YLaTe2 (R-3m) / r2SCAN+rVV10 / nearest neighbours (Y–Te): 3.08 Å / nearest neighbours (La–Te): 3.23 Å
Bi2In2La5 (Cmce) / r2SCAN+rVV10 / states at Fermi level with spin-orbit coupling: 0.72 per eV per atom
YPSe3S (P-1), vacant Se site (Vac_{Se}), 2i site, fractional coordinates 0.12, 0.53, 0.77, growth regime where this defect forms most readily / r2SCAN+rVV10 with HSE06 band edges (remark: further charges may be stable) / formation energy with Fermi level at valence band top (charge +2): 0.48 eV / formation energy with Fermi level at valence band top (charge +1): 0.59 eV / formation energy with Fermi level at valence band top (charge 0): 1.14 eV
CuAlTeSe (I212121), electrons / r2SCAN+SOC / Seebeck coefficient at 600 K (doping 1e+18 per cm³): -369 μV/K / Seebeck coefficient at 600 K (doping 1e+19 per cm³): -185 μV/K / Seebeck coefficient at 600 K (doping 1e+20 per cm³): -68 μV/K
Hf2AlC MAX phase (P63/mmc) / isotropic Eliashberg theory in r2SCAN / superconducting temperature by isotropic Eliashberg theory: 0.0 K
Sr2TaNbO7 (Cm), -4.5% biaxial strain in the (001) plane / r2SCAN (remark: without LO-TO splitting) / highest zone-center phonon: 902 cm⁻¹
ZrMg6O8 (Fm-3m), Co at the Zr position (Co_{Zr}) / r2SCAN with HSE06 band edges (remark: The perfect crystal gains by a distortion that a defect or a carrier set off in another calculation, so it is probably unstable at 0 K, and these numbers are for the undistorted form; Its formation energy is below zero at every Fermi level, so either the crystal takes up this defect in bulk, or a competing phase that would limit it isn't listed) / zero phonon line (electron capture at charge 0): 3.70 eV / relaxation energy (electron capture at charge 0): 0.88 eV / mean phonon energy (electron capture at charge 0): 75 meV / lower bound on the Huang Rhys factor (electron capture at charge 0): 11.8 / classical barrier to nonradiative capture (electron capture at charge 0): 2.25 eV / emission peak if radiative (electron capture at charge 0): 2.82 eV
In3Co2Mn (P4/mmm) / PBEsol / lowest optical phonon at the zone centre (negative if imaginary): 88.18 cm⁻¹